compound	space group	method	entropy at 298.15 K [J/(mol K)]
tetragonal NiMoTi2	P4/mmm	r2SCAN	123.00